First-principles data

DFT-HSE06 predicts that ordered Ta₀.₇₅Nb₁.₂₅N₃ (space group Pm, #6) (remark: doubtful: the cells may differ in a second way, such as a distortion that only some of them made, so their differences needn't come from the stated change) has a DOS within ~0.4 eV of E_F of 0.144 states/eV per atom.
DFT-HSE06 gives Zn substituting for Au in Heusler ZrAu2In (space group Fm-3m) (1 in 16) a DOS within ~0.4 eV of E_F of 0.304 states/eV per atom.
DFT-PBEsol gives PtCuAl₄ (space group C2/m, #12) a DOS within ~0.4 eV of E_F of 0.342 states/eV per atom, a G_VRH of 48.40 GPa, a Hill-averaged Young's modulus of 127.8 GPa, a Poisson's ratio ν_H in the Hill approximation of 0.320, a v_L (polycrystal) of 5.442 km s⁻¹ and an aggregate shear-wave velocity V_S of 2.799 km s⁻¹.
AM05 predicts that AlIn3PAs3 (space group Cm) has a DOS within ~0.4 eV of E_F of 0.474 states/eV per atom.
DFT-PBEsol predicts that a neutral Ga vacancy (site 3 of 5) in Ba2Ga7Sn (space group P-4m2) (30-atom cell) has a DOS within ~0.4 eV of E_F of 0.324 states/eV per atom.
vdW-DF gives LuMoO₄ (space group C2/c, #15) a DOS within ~0.4 eV of E_F of 0.272 states/eV per atom, a spin polarization around the Fermi energy of 81.35 % and a maximum local spin moment of 0.760 μB.
DFT-r2SCAN gives Hf2Ni8AgHg (space group Pmn21) (2 + 2 superlattice) a DOS within ~0.4 eV of E_F of 0.674 states/eV per atom.
HISS gives Ti₄WIn₃ (space group P4/mmm, #123) a DOS within ~0.4 eV of E_F of 0.464 states/eV per atom.